SiGe (space group P2_1/m) | SevenNet-l3i5 (machine-learned potential) | unit cell volume: 263.4 Å³ | number of formula units Z: 6
MgMn2ReO6 (space group R3) | r2SCAN+U | cell volume (hexagonal axes): 331.2 Å³ | number of formula units Z: 3
Y4CuO7 (space group C2/m) | r2SCAN+rVV10 | unit cell volume (Z = 2): 305.5 Å³
SnGeTe2 (space group Pm) | DFT-r2SCAN | volume of the unit cell: 123.6 Å³ | number of formula units Z: 1
HfZrAl6 (space group Cmcm) | DFT-PBE (remark: doubtful: it relaxed to a cell whose proportions differ from the given one's by over 8%) | unit-cell volume (32 atoms): 554.9 Å³
CsPdO6Br (space group P312) | mBEEF | unit cell volume (Z = 1): 149.6 Å³
SrPbHf2O6 (space group Pmn2_1) | DFT-PBE | unit cell volume (20 atoms): 282.4 Å³
In3Al5N7P (space group P3m1) | PET-OMAD-S (machine-learned potential) | unit cell volume (Z = 1): 208.9 Å³
LuIr2B2 (space group P6_222) | DFT-r2SCAN | cell volume V (15 atoms): 213.6 Å³
LiCaTeI (space group R3m) | PET-OMat-S+D3(BJ) (machine-learned potential) | unit cell volume (hexagonal axes, 12 atoms): 456.7 Å³ | volume per atom: 38.06 Å³
Y3Ir2PtIn3 (space group P-62m) | DFT-r2SCAN | volume of the unit cell: 192.2 Å³ | number of atoms in the cell: 9
Ca3TeSe2 (space group P2_1/m) | DFT-r2SCAN | conventional cell volume (Z = 2): 338.0 Å³
Hg4AgAl3 (space group P4/mmm) | AM05 | conventional cell volume: 147.0 Å³ | number of atoms in the cell: 8 | volume per atom: 18.38 Å³
In2AlPSb2 (space group Imm2) | DFT-PBEsol | volume of the conventional unit cell (12 atoms): 352.2 Å³
TiCuZn (space group P4mm) | SOGGA | volume of the conventional unit cell (6 atoms): 81.51 Å³
BaSnNb2O6 (space group P4/mmm) | vdW-DF-C09 | cell volume V (Z = 1): 134.1 Å³
MgF2 (space group Pa-3) | SevenNet-l3i5 (machine-learned potential) | unit cell volume: 125.8 Å³ | number of atoms in the cell: 12
Ca2NiB10 (space group Pbam) | DFT-r2SCAN | unit-cell volume (Z = 2): 259.2 Å³
LiNaBi2Ti4O12 (space group Amm2) | DFT-r2SCAN | unit-cell volume: 501.0 Å³ | number of formula units Z: 2
AuS3Br (space group P1) | r2SCAN+rVV10 | volume of the conventional unit cell (5 atoms): 129.0 Å³
Cs2InI5 (space group P4/mmm) | PET-OMat-S (machine-learned potential) | cell volume: 434.1 Å³ | number of atoms in the cell: 8
ordered CdSe0.5Te0.5 (space group P4/nmm) | DFT-PBEsol | unit cell volume: 196.9 Å³ | number of atoms in the cell: 8 | volume per atom: 24.61 Å³
CsHgFCl2 (space group P2_1/m) | DFT-r2SCAN | volume of the conventional unit cell: 283.7 Å³ | number of atoms in the cell: 10 | volume per atom: 28.37 Å³
Na8Ni3Ga4 (space group P4/nmm) | r2SCAN+rVV10 | volume of the conventional unit cell (Z = 2): 773.1 Å³